{"formula": "HgZnTe2", "sg": "P3m1, no. 156", "xc": "LDA", "unit cell volume [Å³]": 122.1, "number of atoms in the cell": 4}
{"formula": "CrB", "sg": "Cmcm", "xc": "r2SCAN+rVV10", "unit cell volume [Å³]": 65.38, "number of formula units Z": 4}
{"formula": "SrAg2Si2", "sg": "Fmmm, no. 69", "xc": "PBEsol", "unit cell volume (20 atoms) [Å³]": 391.0}
{"formula": "CdTe (cadmium telluride)", "sg": "P4/nmm, no. 129", "xc": "PBE", "unit cell volume [Å³]": 143.3, "number of formula units Z": 2}